[r2SCAN+rVV10] C14H12CdN4O2S2 (P-1): principal EFG component Vzz at the Cd site = 7.25 ×10²¹ V/m², (Vxx − Vyy)/Vzz at the Cd site = 0.15
[DFT (r2SCAN)] V2Co3Rh3 (Pmmm): principal EFG component Vzz at the V site = 0.48 ×10²¹ V/m², (Vxx − Vyy)/Vzz at the V site = 0.02, V quadrupolar coupling magnitude = 0.602 MHz, V NQR frequency ν_NQR (highest line) = 0.129 MHz
[DFT (r2SCAN)] L12 yttrium trialuminide (Pm-3m): principal EFG component Vzz at the Y site = 0.00 ×10²¹ V/m², principal EFG component Vzz at the Al site = 2.09 ×10²¹ V/m², (Vxx − Vyy)/Vzz at the Al site = 0.00, Al quadrupolar coupling magnitude = 7.40 MHz, Al NQR frequency ν_NQR (highest line) = 2.22 MHz
[DFT (r2SCAN)] LaNiRuB2 (I-4m2): principal EFG component Vzz at the La site = -20.3 ×10²¹ V/m², (Vxx − Vyy)/Vzz at the La site = 0.00, La quadrupolar coupling magnitude = 101 MHz, La NQR frequency ν_NQR (highest line) = 21.7 MHz, principal EFG component Vzz at the Ni site = 2.29 ×10²¹ V/m², (Vxx − Vyy)/Vzz at the Ni site = 0.00
[DFT (r2SCAN)] HfZr (Pmma): principal EFG component Vzz at the Hf site = 9.26 ×10²¹ V/m², (Vxx − Vyy)/Vzz at the Hf site = 0.16, Hf quadrupolar coupling magnitude = 755 MHz, Hf NQR frequency ν_NQR (highest line) = 161 MHz, principal EFG component Vzz at the Zr site = 4.74 ×10²¹ V/m², (Vxx − Vyy)/Vzz at the Zr site = 0.17
[DFT (r2SCAN)] LaRhZn11 (C2/m): principal EFG component Vzz at the La site = -9.59 ×10²¹ V/m², (Vxx − Vyy)/Vzz at the La site = 0.84, La quadrupolar coupling magnitude = 47.8 MHz, La NQR frequency ν_NQR (highest line) = 9.46 MHz, principal EFG component Vzz at the Rh site = -1.57 ×10²¹ V/m², (Vxx − Vyy)/Vzz at the Rh site = 0.05
[r2SCAN+rVV10] cubic Rb2Hg(CN)4: principal EFG component Vzz at the Rb site = -4.39 ×10²¹ V/m², (Vxx − Vyy)/Vzz at the Rb site = 0.00, Rb quadrupolar coupling magnitude = 14.2 MHz, Rb NQR frequency ν_NQR (highest line) = 7.09 MHz, principal EFG component Vzz at the Hg site = 0.00 ×10²¹ V/m², principal EFG component Vzz at the C site = -6.06 ×10²¹ V/m²
[DFT (r2SCAN)] Ca3MgSi2O8 (P21/c): principal EFG component Vzz at the Mg site = 0.83 ×10²¹ V/m², (Vxx − Vyy)/Vzz at the Mg site = 0.61, Mg quadrupolar coupling magnitude = 3.97 MHz, Mg NQR frequency ν_NQR (highest line) = 1.12 MHz
[DFT (r2SCAN)] Pd4BiSe (Imma): principal EFG component Vzz at the Bi site = -30.4 ×10²¹ V/m², (Vxx − Vyy)/Vzz at the Bi site = 0.74, Bi quadrupolar coupling magnitude = 311 MHz, Bi NQR frequency ν_NQR (highest line) = 49.4 MHz, principal EFG component Vzz at the Se site = -12.8 ×10²¹ V/m², (Vxx − Vyy)/Vzz at the Se site = 0.02
[r2SCAN+U+rVV10] CoH2Br2 (C2/m): principal EFG component Vzz at the Co site = 8.65 ×10²¹ V/m², (Vxx − Vyy)/Vzz at the Co site = 0.01, Co quadrupolar coupling magnitude = 87.8 MHz, Co NQR frequency ν_NQR (highest line) = 18.8 MHz, principal EFG component Vzz at the H site = 3.25 ×10²¹ V/m², (Vxx − Vyy)/Vzz at the H site = 0.00
[DFT (r2SCAN)] La2Au3ZnSi4 (P-4m2): principal EFG component Vzz at the La site = 4.79 ×10²¹ V/m², (Vxx − Vyy)/Vzz at the La site = 0.38, La quadrupolar coupling magnitude = 23.8 MHz, La NQR frequency ν_NQR (highest line) = 5.03 MHz, principal EFG component Vzz at the Zn site = -4.19 ×10²¹ V/m², (Vxx − Vyy)/Vzz at the Zn site = 0.00
[DFT (r2SCAN)] SrCu2In5 (Immm): principal EFG component Vzz at the Sr site = 2.12 ×10²¹ V/m², (Vxx − Vyy)/Vzz at the Sr site = 0.47, Sr quadrupolar coupling magnitude = 15.6 MHz, Sr NQR frequency ν_NQR (highest line) = 2.56 MHz, principal EFG component Vzz at the Cu site = 1.10 ×10²¹ V/m², (Vxx − Vyy)/Vzz at the Cu site = 0.21
[DFT (r2SCAN)] NaLi2TaO4 (I-42m): principal EFG component Vzz at the O site = -0.36 ×10²¹ V/m², (Vxx − Vyy)/Vzz at the O site = 0.62, O quadrupolar coupling magnitude = 0.221 MHz, O NQR frequency ν_NQR (highest line) = 0.062 MHz
[DFT (r2SCAN)] Hf2Ru3Sn (P4/mmm): principal EFG component Vzz at the Hf site = 5.49 ×10²¹ V/m², (Vxx − Vyy)/Vzz at the Hf site = 0.00, Hf quadrupolar coupling magnitude = 448 MHz, Hf NQR frequency ν_NQR (highest line) = 95.9 MHz, principal EFG component Vzz at the Sn site = -8.38 ×10²¹ V/m², (Vxx − Vyy)/Vzz at the Sn site = 0.00
[r2SCAN+rVV10] Tl2InPaS4 (P2/m): principal EFG component Vzz at the In site = 2.32 ×10²¹ V/m², (Vxx − Vyy)/Vzz at the In site = 0.95, In quadrupolar coupling magnitude = 43.4 MHz, In NQR frequency ν_NQR (highest line) = 6.67 MHz
[DFT (r2SCAN)] KNa2CuF8 (P-1): principal EFG component Vzz at the K site = 1.47 ×10²¹ V/m², (Vxx − Vyy)/Vzz at the K site = 0.34, K quadrupolar coupling magnitude = 2.14 MHz, K NQR frequency ν_NQR (highest line) = 1.09 MHz, principal EFG component Vzz at the Na site = -0.97 ×10²¹ V/m², (Vxx − Vyy)/Vzz at the Na site = 0.85
[DFT (r2SCAN)] La2YAl2 (Immm): principal EFG component Vzz at the Al site = 1.19 ×10²¹ V/m², (Vxx − Vyy)/Vzz at the Al site = 0.96, Al quadrupolar coupling magnitude = 4.23 MHz, Al NQR frequency ν_NQR (highest line) = 1.13 MHz
[DFT (r2SCAN)] RhPt3B (Immm): principal EFG component Vzz at the Rh site = 2.08 ×10²¹ V/m², principal EFG component Vzz at the B site = 0.58 ×10²¹ V/m², (Vxx − Vyy)/Vzz at the B site = 0.61, B quadrupolar coupling magnitude = 0.571 MHz, B NQR frequency ν_NQR (highest line) = 0.302 MHz
[DFT (r2SCAN)] PdPtAuIn (Pmmm): principal EFG component Vzz at the Pd site = -6.81 ×10²¹ V/m², (Vxx − Vyy)/Vzz at the Pd site = 0.36, Pd quadrupolar coupling magnitude = 109 MHz, Pd NQR frequency ν_NQR (highest line) = 31.8 MHz, principal EFG component Vzz at the In site = 3.62 ×10²¹ V/m², (Vxx − Vyy)/Vzz at the In site = 0.74
[DFT (r2SCAN)] SrAgZn (P-6m2): principal EFG component Vzz at the Sr site = -2.35 ×10²¹ V/m², (Vxx − Vyy)/Vzz at the Sr site = 0.00, Sr quadrupolar coupling magnitude = 17.3 MHz, Sr NQR frequency ν_NQR (highest line) = 2.88 MHz, principal EFG component Vzz at the Ag site = 8.81 ×10²¹ V/m², (Vxx − Vyy)/Vzz at the Ag site = 0.00
[DFT (r2SCAN)] ScAl2Si (I4/mmm): principal EFG component Vzz at the Sc site = -0.78 ×10²¹ V/m², (Vxx − Vyy)/Vzz at the Sc site = 0.00, Sc quadrupolar coupling magnitude = 4.17 MHz, Sc NQR frequency ν_NQR (highest line) = 0.894 MHz, principal EFG component Vzz at the Al site = 0.11 ×10²¹ V/m², (Vxx − Vyy)/Vzz at the Al site = 0.00
[r2SCAN+U] Mg3Fe2O5 (P-1): principal EFG component Vzz at the Fe site = 18.1 ×10²¹ V/m², (Vxx − Vyy)/Vzz at the Fe site = 0.24
[DFT (r2SCAN)] B6P (boron subphosphide) (R-3m): principal EFG component Vzz at the P site = 8.58 ×10²¹ V/m², (Vxx − Vyy)/Vzz at the P site = 0.00
[DFT (r2SCAN)] Au3Sn4As (Cmmm): principal EFG component Vzz at the As site = -2.05 ×10²¹ V/m², (Vxx − Vyy)/Vzz at the As site = 0.36, As quadrupolar coupling magnitude = 15.4 MHz, As NQR frequency ν_NQR (highest line) = 7.87 MHz
[DFT (r2SCAN)] Sc6AgZn5 (Cmmm): principal EFG component Vzz at the Ag site = -0.40 ×10²¹ V/m², (Vxx − Vyy)/Vzz at the Ag site = 0.74
[DFT (r2SCAN)] ScHf2Ni4Ge4 (Immm): principal EFG component Vzz at the Sc site = -0.58 ×10²¹ V/m², (Vxx − Vyy)/Vzz at the Sc site = 0.08, Sc quadrupolar coupling magnitude = 3.09 MHz, Sc NQR frequency ν_NQR (highest line) = 0.661 MHz, principal EFG component Vzz at the Hf site = -10.5 ×10²¹ V/m², (Vxx − Vyy)/Vzz at the Hf site = 0.70
[DFT (r2SCAN)] Cu6AuSi2 (C2/m): principal EFG component Vzz at the Si site = -1.18 ×10²¹ V/m², (Vxx − Vyy)/Vzz at the Si site = 0.80
[DFT (r2SCAN)] HfPtIn (P-62c): principal EFG component Vzz at the In site = 7.12 ×10²¹ V/m², (Vxx − Vyy)/Vzz at the In site = 0.40
[DFT (r2SCAN)] YAlSi (P-6m2): principal EFG component Vzz at the Y site = 0.85 ×10²¹ V/m², (Vxx − Vyy)/Vzz at the Y site = 0.00, principal EFG component Vzz at the Al site = 0.18 ×10²¹ V/m², (Vxx − Vyy)/Vzz at the Al site = 0.00, Al quadrupolar coupling magnitude = 0.639 MHz, Al NQR frequency ν_NQR (highest line) = 0.192 MHz
[DFT (r2SCAN)] LiAgS (Cmme): principal EFG component Vzz at the Li site = 0.043 ×10²¹ V/m², (Vxx − Vyy)/Vzz at the Li site = 0.92, Li quadrupolar coupling magnitude = 0.042 MHz, Li NQR frequency ν_NQR (highest line) = 0.024 MHz, principal EFG component Vzz at the Ag site = -19.4 ×10²¹ V/m², (Vxx − Vyy)/Vzz at the Ag site = 0.10
[DFT (r2SCAN)] Rb2Lu2(Te4O10)(TeO3)2 (P-1): principal EFG component Vzz at the Rb site = 3.33 ×10²¹ V/m², (Vxx − Vyy)/Vzz at the Rb site = 0.95, Rb quadrupolar coupling magnitude = 10.8 MHz, Rb NQR frequency ν_NQR (highest line) = 6.14 MHz
[DFT (r2SCAN)] CeTiAsO2 (Cmcm): principal EFG component Vzz at the Ti site = -12.0 ×10²¹ V/m², (Vxx − Vyy)/Vzz at the Ti site = 0.05, Ti quadrupolar coupling magnitude = 71.9 MHz, Ti NQR frequency ν_NQR (highest line) = 15.4 MHz, principal EFG component Vzz at the As site = -9.89 ×10²¹ V/m², (Vxx − Vyy)/Vzz at the As site = 0.06